Computed values

| Crystal | Space group | Case | Theory | Result |
|---|---|---|---|---|
| BaAsS3 | P2_1/c, no. 14 | for T = 300 K | r2SCAN+rVV10 | upper cut-off frequency enclosing 50% of the integrated spectral thermal conductivity κ(ω) for 100 nm grains 31 cm-1; upper cut-off frequency enclosing 90% of the integrated spectral thermal conductivity κ(ω) for 100 nm grains 74 cm-1 |
| Ta2Ru3In | P4/mmm | - | DFT-r2SCAN | 5d orbital population per Ta atom (occupied states) 3.7; Ta 5d-band center vs. EF (occupied states) -3.87 eV; 4d orbital population per Ru atom (occupied states) 7.4; Ru 4d-band center vs. EF (occupied states) -3.39 eV; 5s orbital population per In atom (occupied states) 1.0; In 5s-band center vs. EF (occupied states) -7.37 eV |
| TiMnCo2Rh2Al2 | P-4m2 | - | DFT-r2SCAN | g(EF) 0.18 per eV per atom |
| ordered Mg0.2Cd0.4Zn0.4Te | Imm2, no. 44 | - | DFT (LDA) | hole effective mass (harmonic mean over directions) 0.203 m_e |